{"compound": "RbZr3CoP2S2", "space_group": "R-3m", "method": "r2SCAN", "net moment [μB/formula unit]": 0.00}
{"compound": "MgAg3", "space_group": "P6_3/mmc", "method": "r2SCAN", "net magnetisation [μB per formula unit]": 0.00}
{"compound": "MoMnSi", "space_group": "Pnma", "method": "r2SCAN", "total magnetic moment [μB per formula unit]": 0.00}
{"compound": "VF4", "space_group": "P21/c", "method": "r2SCAN+U+rVV10", "net magnetic moment [μB per formula unit]": 0.00}
{"compound": "Y4Co4Ga", "space_group": "C2/m", "method": "r2SCAN", "total spin moment [μB per formula unit]": 3.35}
{"compound": "AgCdO2", "space_group": "C2/m", "method": "r2SCAN", "total magnetic moment per formula unit [μB]": 0.00}
{"compound": "manganese monoarsenide", "space_group": "P4/nmm", "method": "r2SCAN", "net magnetisation [μB per formula unit]": 0.00}
{"compound": "Cs2MgTiS4", "space_group": "Fddd", "method": "PBE", "net magnetic moment [μB/formula unit]": 0.00}
{"compound": "Hf2CoIr2NiAl2", "space_group": "P-4m2", "method": "r2SCAN", "remark": "other calculations of this phase find no net moment", "total magnetic moment per formula unit [μB]": 1.19}
{"compound": "UIr3", "space_group": "Pm-3m", "method": "r2SCAN", "remark": "the magnetic order is undecided", "magnetic moment [μB per formula unit]": 0.5}
{"compound": "Dy3Cu4Ge4", "space_group": "Immm", "method": "r2SCAN", "remark": "4f moments left out", "net magnetisation [μB per formula unit]": 0.00}
{"compound": "Ti3NbC2N2", "space_group": "Pmm2", "method": "r2SCAN", "remark": "another spin order may be lower", "magnetic moment per formula unit [μB]": 1.60}
{"compound": "Mn5Fe7Co2Ge2", "space_group": "Pm", "method": "PBEsol", "remark": "another spin order may be lower", "net magnetisation [μB per formula unit]": 29.72}
{"compound": "Cs3LiAuI5", "space_group": "P1", "method": "r2SCAN+rVV10", "total magnetic moment [μB per formula unit]": 0.00}
{"compound": "Sb2O4(SO4)", "space_group": "P2/c", "method": "HSE06", "total spin moment [μB per formula unit]": 0.00}
{"compound": "K3Au3As2", "space_group": "R-3m", "method": "r2SCAN", "magnetic moment per formula unit [μB]": 0.00}
{"compound": "K4CuP2S8", "space_group": "P-1", "method": "r2SCAN+rVV10", "total spin moment [μB per formula unit]": 0.00}
{"compound": "Pd6Cu7", "space_group": "P63/mmc", "method": "r2SCAN", "total spin moment per formula unit [μB]": 0.00}
{"compound": "Y4AsP2", "space_group": "P4/mmm", "method": "PBE", "magnetic moment per formula unit [μB]": 0.00}
{"compound": "NaNb10O18", "space_group": "P2_1/c", "method": "r2SCAN", "total magnetic moment [μB per formula unit]": 1.00}
{"compound": "VSCl", "space_group": "C2/m", "method": "HSE06+D3(BJ)", "remark": "doubtful: the run may have ended in a false, metastable or unconverged electronic or spin state", "net moment [μB/formula unit]": 0.64}
{"compound": "La3Co4Ge4", "space_group": "Immm", "method": "PBE", "magnetic moment per formula unit [μB]": 0.00}
{"compound": "BaEuCu2Ga4", "space_group": "Amm2", "method": "r2SCAN", "remark": "another spin order may be lower", "net magnetic moment [μB/formula unit]": 7.09}
{"compound": "Ni7Cu2", "space_group": "C2/m", "method": "AM05", "remark": "another spin order may be lower", "total magnetic moment [μB per formula unit]": 3.52}
{"compound": "Sc4V3As3", "space_group": "P63mc", "method": "PBE", "magnetic moment [μB per formula unit]": 0.00}
{"compound": "Ba3BiN6", "space_group": "Pm-3", "method": "r2SCAN", "net magnetic moment [μB per formula unit]": 0.00}
{"compound": "ErYInCd", "space_group": "F-43m", "method": "r2SCAN", "remark": "another spin order may be lower", "magnetic moment [μB/formula unit]": 3.02}
{"compound": "CaCr2SnO6", "space_group": "C2", "method": "r2SCAN", "remark": "another spin order may be lower", "magnetic moment [μB/formula unit]": 6.0}
{"compound": "Na2CaTiO4", "space_group": "Pmn2_1", "method": "r2SCAN+U", "total magnetic moment [μB/formula unit]": 0.00}
{"compound": "VClBr3", "space_group": "Pmn21", "method": "rVV10", "remark": "another spin order may be lower", "total magnetic moment per formula unit [μB]": 1.0}
{"compound": "Ir2Ga3", "space_group": "P-3m1", "method": "r2SCAN", "net magnetic moment [μB per formula unit]": 0.00}
{"compound": "PbTa2S7", "space_group": "C2/m", "method": "r2SCAN+rVV10", "net magnetic moment per f.u. [Bohr magnetons]": 0.00}